Task: estimate the r2SCAN+U+rVV10 result for monoclinic AlMnCl6 [C2].
Answer: layer net moment 4 μB per formula unit, layer thickness between outermost nuclei 2.79 Å, layer strain when freed 0.0 %, layer spacing in the crystal 5.80 Å and shortest contact between layers 3.60 Å